Compound	Symmetry	System	Functional	Result
Ta2V3Ir	P6_3/mmc	-	DFT (r2SCAN)	volume 15.0 A^3/atom
NiGaV3Se8	R3m	at 300 K	DFT (r2SCAN)	median phonon mean free path for heat conduction 49 nm; median group velocity v_g of the heat carriers 2.3 km s⁻¹; median relaxation time of heat-carrying phonons 18 ps
ordered Ta0.25Nb0.75Mo	Pmmm	+1.6% uniaxial strain along [010]	DFT (PBEsol)	lowest zone-centre optic mode frequency (negative when imaginary) 97.69 cm^-1
Hf2MoO6 (012)	P-1	O-terminated, with O and Hf2MoO2 beneath	r2SCAN+U	μ_loc (topmost Mo atoms) 1.08 Bohr magnetons
Tl3YSb2S6	C2/m	-	r2SCAN+rVV10	6s orbital population per Tl atom (occupied states) 1.9; Tl 6s-band center vs. VBM (occupied states) -4.49 eV; 6p orbital population per Tl atom (occupied states) 1.0; 4d orbital population per Y atom (occupied states) 1.8; 5s orbital population per Sb atom (occupied states) 1.9; Sb 5s-band center vs. VBM (occupied states) -7.81 eV
HfPdPt	P-3m1	-	DFT (r2SCAN)	C_abs/V of a small sphere in water (400–700 nm) 16 μm²/μm³; C_abs/V of a small sphere in water (700–1350 nm) 7.5 μm²/μm³
AuAlCr4S8	F-43m	at 300 K	DFT (r2SCAN)	lattice thermal conductivity 3.6 W m-1 K-1; isotopically pure lattice thermal conductivity 3.7 W m-1 K-1; lattice thermal conductivity of a polycrystal with 100 nm grains 2.3 W m-1 K-1; lattice thermal diffusivity α_L 1.8 mm²/s; volumetric specific heat at constant volume 1.99 MJ/(m³ K); anharmonic phonon linewidth as a percentage of phonon frequency (weighted by heat capacity) 1.1
Sc3InO2	Pmmn	-	DFT (r2SCAN)	CIE L* 76; colour parameter a* -3; yellowness (b*) -1; chroma (C*_ab) 3